MoTa5 (P4/mmm)
functional: r2SCAN+rVV10
total magnetic moment: 0.00 μB per formula unit

ZnCdBa4As4 (I222)
functional: r2SCAN+rVV10
net magnetic moment: 0.00 μB/formula unit

Co2MnTaAs2 (P-4m2)
functional: DFT-PBE
net magnetic moment: 4.00 μB per formula unit

CuI2 (cupric iodide) (P-3m1)
functional: r2SCAN+rVV10
magnetic moment: 1.00 μB per formula unit

CuRbCl4 (C2/c)
functional: r2SCAN+rVV10
net magnetic moment: 0.00 μB per formula unit

Cr2Mn2NbTa (Imm2)
functional: DFT-r2SCAN
remark: doubtful; another spin order may be lower
magnetic moment: 3.08 μB/formula unit

GaKP2 (P2_12_12_1)
functional: DFT-HSE06
net moment per formula unit: 0.00 μB

Nb2VC2 (R-3m)
functional: DFT-r2SCAN
total spin moment: 0.00 μB per formula unit

Nb2PuCs3O8 (P-3m1)
functional: r2SCAN+U
net moment: 0.00 μB/formula unit

NiPt2Fe (Cmmm)
functional: DFT-r2SCAN
magnetic moment: 5.17 μB/formula unit

TiLiO2 (I4_1/amd)
functional: DFT-PBE
total magnetic moment: 0.00 μB/formula unit

CdNp4O12 (P-1)
functional: DFT-r2SCAN
net moment: 4.00 μB/formula unit

Fe3Li2Te2O12 (R-3)
functional: r2SCAN+U
magnetic moment per formula unit: 0.00 μB

MgFe2MnN (P4/mmm)
functional: DFT-PBEsol
remark: another spin order may be lower
total spin moment per formula unit: 3.95 μB

Ga2Ru3W (P-3m1)
functional: DFT-r2SCAN
magnetic moment: 0.00 μB per formula unit

MoMnCl6 (R-3)
functional: r2SCAN+U
magnetic moment: 3.00 μB per formula unit

Cu4RbS3 (P4/mmm)
functional: DFT-r2SCAN
total magnetic moment per formula unit: 0.00 μB

(NH4)2PbBiTe2F3 (R3m)
functional: DFT-r2SCAN
net magnetic moment: 0.00 μB/formula unit

KNaB2O4 (P1)
functional: DFT-r2SCAN
magnetic moment per formula unit: 0.00 μB

PtK2H4 (I4/mmm)
functional: DFT-r2SCAN
total magnetic moment: 0.00 μB per formula unit

Ba6SrNi2O9 (I4mm)
functional: r2SCAN+U
magnetic moment per formula unit: 0.00 μB

Cr2InNa3O6 (C2/m)
functional: r2SCAN+U
total magnetic moment: 6.0 μB/formula unit

LuIr4B4 (I41/acd)
functional: DFT-r2SCAN
net magnetic moment: 0.00 μB/formula unit

CrScSi (Pnma)
functional: DFT-PBE
total magnetic moment: 0.00 μB/formula unit

FeMg2BiO6 (R3)
functional: DFT-HSE06
total magnetic moment: 0.00 μB per formula unit

Bi3Pt2 (P6_3/mmc)
functional: DFT-r2SCAN
magnetic moment: 0.00 μB per formula unit

V5O6 (P3_112)
functional: DFT-r2SCAN
net magnetic moment: 0.00 μB per formula unit

TlAgP2S6 (P-31c)
functional: r2SCAN+rVV10
total magnetic moment: 0.00 μB per formula unit

NiMn2Pt6Fe3 (C2/m)
functional: DFT-PBEsol
remark: not the ground state
magnetic moment per formula unit: 18.53 μB

Ni2Pt2Cr (C2/m)
functional: DFT-PBEsol
remark: not the ground state
net moment per formula unit: 0.34 μB

InNbHfC (P-3m1)
functional: DFT-r2SCAN
net magnetic moment: 0.00 μB per formula unit

GaPtCa (Pnma)
functional: DFT-r2SCAN
total magnetic moment: 0.00 μB/formula unit